Within r2SCAN+U, Gd₃CuO₆ in P1̄ is found to have a cell volume V of 133.7 Å³ and a number of formula units Z of 1. HfTa₂C₂ in P6₃mc was studied in r²SCAN, where its cell volume V equals 133.3 Å³ and its number of atoms in the cell equals 10. BaBi₂S₄ in Pnma was studied in HSE06, where its cell volume V equals 764.4 Å³ and its number of atoms in the cell equals 28. tetragonal WO3 in P4/ncc was studied in r2SCAN+rVV10, where its cell volume V (16 atoms) equals 212.5 Å³. HfZrMo₂O₈ in C222 was studied in GGA-PBEsol, where its cell volume V (24 atoms) equals 321.2 Å³. Within r²SCAN, BaSr₂LaPt in P4/mmm is found to have a cell volume V (Z = 1) of 218.9 Å³. Within GGA-PBEsol, NaZnP in P63/mmc is found to have a cell volume V (6 atoms) of 118.3 Å³ and a volume per atom of 19.71 Å³. Within GGA-PBEsol, CuIn in Pm3̄m is found to have a cell volume V (2 atoms) of 33.40 Å³ and a volume per atom of 16.70 Å³. Within HSEsol, Ca₇Ag₁₆MgTe₁₆ in P3̄m1 is found to have a cell volume V of 1054 Å³, a number of formula units Z of 1 and a volume per atom of 26.34 Å³. AgBiF₄ in I4₁/amd was studied in r²SCAN, where its cell volume V (24 atoms) equals 363.2 Å³. BaAg₂O₄ in P4₂/mmc was studied in r2SCAN+rVV10, where its cell volume V (Z = 2) equals 253.0 Å³. SrCaAg₂P₂ in P3̄m1 was studied in HSE06, where its cell volume V equals 133.1 Å³ and its number of formula units Z equals 1. Ca₄PSbO in I4mm was studied in MACE-MPA-0 (machine-learned potential), where its cell volume V (Z = 2) equals 343.2 Å³. Within GGA-PBEsol, NaGeH3 in P21/m (remark: doubtful: it relaxed to a cell whose proportions differ from the given one's by over 8%) is found to have a cell volume V (Z = 2) of 132.0 Å³. Sc3B5Sb in P-6m2 was studied in r²SCAN, where its cell volume V equals 232.6 Å³, its number of formula units Z equals 2 and its volume per atom equals 12.92 Å³. Within HSEsol, Sr2YNbO6 in P21/c is found to have a cell volume V (Z = 2) of 273.2 Å³.